{"formula": "Hf2NiN", "sg": "Cmcm", "xc": "r2SCAN", "abs. cross section per particle volume (small sphere in water, 400–700 nm) [μm²/μm³]": 19, "abs. cross section per particle volume (small sphere in water, 700–1350 nm) [μm²/μm³]": 5.6}
{"formula": "SnHgCu₂Se₂S₂", "sg": "C2, No. 5", "xc": "GW (G0W0@HSE06)", "quasiparticle weight at the valence band maximum": 0.71, "Z_CBM": 0.75}
{"formula": "Bi₂Sn₆Ru", "sg": "P6̄2m, No. 189", "xc": "r2SCAN+rVV10", "reflectivity at 450 nm [%]": 66, "reflectivity at 550 nm [%]": 64, "reflectivity at 633 nm [%]": 65, "reflectivity at 650 nm [%]": 64}
{"formula": "cubic Sc₃InN(110) on monoclinic LaTaO₄(100)", "xc": "r2SCAN+rVV10 with HSE06 band edges", "remark": "this method failed a lab check: a barrier's change between two metals on one substrate", "electron Schottky barrier [eV]": 0.166, "hole Schottky barrier [eV]": 4.83}
{"formula": "PdCu₂O₄", "sg": "P1̄, No. 2", "xc": "r2SCAN", "rms displacement of O along the a axis at 298 K [Å]": 0.078, "square root of the b-axis mean-square displacement of O at 298 K [Å]": 0.074, "rms thermal displacement of O atoms parallel to c at 298 K [Å]": 0.076}
{"formula": "Sc₆Sb₅Te", "sg": "C2/m, No. 12", "xc": "r2SCAN+rVV10", "L*": 71, "color coordinate a*": 0.00, "colour coordinate b*": 0.00, "C*ab": 0.00}
{"formula": "amorphous B39H35N26 at 2.630 g/cm³", "xc": "r2SCAN+rVV10", "remark": "a learned potential made the glass; the glass is under strong stress; this method failed its lab check; its conductivities tend to be low", "thermal conductivity at 600 K from Allen-Feldman theory [W m-1 K-1]": 2.62}
{"formula": "LiLa3SnS7", "sg": "P63", "xc": "r2SCAN", "electron effective mass in the ab plane [m0]": 4.2, "effective electron mass in the c direction [m0]": 0.61}
{"formula": "(110) Fe₄MoHf₅ surface", "sg": "P4/mmm, No. 123", "case": "8.8 Å film", "xc": "PBEsol", "magnetization M [Bohr magnetons per atom]": 0.21}
{"formula": "CaY2Pt2", "sg": "P4/mbm", "xc": "r2SCAN", "main component Vzz of the EFG tensor at Ca [×10²¹ V/m²]": 2.98, "ηQ(Ca)": 0.00, "magnitude of e²qQ/h at the Ca site [MHz]": 2.94, "maximum calcium nuclear quadrupole resonance (NQR) frequency [MHz]": 0.630, "main component Vzz of the EFG tensor at Y [×10²¹ V/m²]": 6.11, "ηQ(Y)": 0.26}
{"formula": "LaAlO3", "sg": "P-1", "xc": "r2SCAN shifted to the HSE06 gap", "long-wavelength index of refraction": 1.84, "high-frequency dielectric constant": 3.37, "index of refraction at 589 nm": 1.86, "long-wavelength refractive-index anisotropy": 0.032, "birefringence at 589 nm": 0.032, "constringence": 48, "observed": "LaAlO3 (R-3c): refractive index 2 (single crystal, at 611 nm); LaAlO3 (phase not stated): electronic permittivity 4"}
{"formula": "tetrasulphur dinitride (S₄N₂)", "sg": "P4₂nm, No. 102", "xc": "HSE06", "calculated min. direct gap [eV]": 2.28, "calculated Eg (with SOC) [eV]": 2.12}
{"formula": "SnIn₂Sr", "sg": "P2₁/m, No. 11", "xc": "r2SCAN", "Fermi-level density of states [per eV per atom]": 0.29}
{"formula": "LaZnGe", "sg": "I-4m2", "xc": "SOGGA", "average volume per atom [Å^3/atom]": 22.1}
{"formula": "pre-perovskite PbTiO3", "sg": "I4/m", "case": "interstitial Pb, in the growth that favours it most", "xc": "r2SCAN with HSE06 band edges", "remark": "further charges may be stable", "defect formation energy with EF halfway between the VBM and CBM [eV]": 0.74}
{"formula": "K2Cu3MgF12", "sg": "R-3m", "xc": "HSE06", "calculated single-spin-channel band gap [eV]": 2.23}
{"formula": "c-boron monophosphide", "case": "-1.2% biaxial strain in the (111) plane", "xc": "r2SCAN+D3(BJ)", "strain-induced change in total energy [meV per atom]": 5.479, "mean in-plane stress σ∥ (positive = tensile) [GPa]": -5.969}
{"formula": "NbSi2O6", "sg": "P-31m", "xc": "r2SCAN", "average volume per atom [Å^3/atom]": 9.1}
{"formula": "SnCd₂SiP₄", "sg": "I4̄, No. 82", "xc": "r2SCAN", "calculated density [g cm⁻³]": 4.41, "decomposition energy ΔEd (compound minus competing phases) [meV per atom]": 4, "atomisation energy per atom [eV atom⁻¹]": 3.18}
{"formula": "SrPtSnSiGe", "sg": "P4mm", "case": "1 + 1 superlattice", "xc": "r2SCAN", "average volume per atom [Å^3/atom]": 21.6}
{"formula": "CrBaKO₃I", "sg": "P4/nmm, No. 129", "xc": "r2SCAN+rVV10", "E_exf per unit area [meV/Å^2]": 15.6, "exfoliation energy E_exf (dispersion term omitted) [meV/Å^2]": 3}
{"formula": "CoCu₂BaSe₄", "sg": "Ama2, No. 40", "case": "at 300 K", "xc": "r2SCAN", "remark": "metallic, and in good metals electrons carry most of the heat; the lattice part leaves out scattering by electrons, so may be too high", "lattice thermal conductivity [W m-1 K-1]": 1.4, "isotopically pure lattice thermal conductivity [W m-1 K-1]": 1.4, "lattice thermal conductivity at a grain size of 100 nm [W m-1 K-1]": 1.0, "lattice component of thermal diffusivity [mm²/s]": 0.84, "ρc_v [MJ/(m³ K)]": 1.62, "heat-capacity-weighted phonon–phonon linewidth in per cent of frequency": 2.5}
{"formula": "bismuth(III) telluride (Bi₂Te₃)", "sg": "Fmm2, No. 42", "xc": "r2SCAN+SOC", "remark": "The undoped crystal's own electrons and holes change the coefficient by 10 μV/K or more up to 10¹⁹ per cm³ at 300 K, up to 10²⁰ at 600 K and up to 10²⁰ at 900 K, and the second set's often at heavier doping and lower temperature too. Those values, of which some even have their sign reversed, hang on the gap, and on giving electrons and holes the same relaxation time. r2SCAN usually makes a gap too narrow. HSE06 gives these bands a gap of 0.17 eV", "300 K thermoelectric power (TEP) without doping [uV/K]": -114, "600 K thermoelectric power (TEP) without doping [uV/K]": -57, "900 K thermoelectric power (TEP) without doping [uV/K]": -37}
{"formula": "C₁₀H₄Br₄N₂", "sg": "Cc, No. 9", "case": "at 2 GPa", "xc": "rVV10", "electron effective mass [m0]": 2.44}